| crystal | functional | remark | result |
|---|---|---|---|
| R3c BiAlO3(11-20) on Cmc21 Ge2ON2(110) | r2SCAN+rVV10 with HSE06 band edges | - | valence band offset Ev(BiAlO3) − Ev(Ge2ON2) -0.0139 eV; conduction band offset Ec(BiAlO3) − Ec(Ge2ON2) -0.792 eV |
| Fm-3m CoO(100) on Fd-3m MgAl2O4(100) | r2SCAN+rVV10 with HSE06 band edges | - | valence band offset Ev(CoO) − Ev(MgAl2O4) 3.35 eV; conduction band offset Ec(CoO) − Ec(MgAl2O4) -0.31 eV |
| P-4m2 InGaP2(100) [zincblende (110)] on I-42d ZnSnP2(110) | r2SCAN+rVV10 with HSE06 band edges | not checked against measurements | valence band offset Ev(InGaP2) − Ev(ZnSnP2) -0.02 eV; conduction band offset Ec(InGaP2) − Ec(ZnSnP2) 0.04 eV |
| CaCO3(21-34)/cubic LaAlO3(110) interface | r2SCAN+rVV10 with HSE06 band edges | - | valence band offset Ev(CaCO3) − Ev(LaAlO3) -0.41 eV; conduction band offset Ec(CaCO3) − Ec(LaAlO3) 1.86 eV |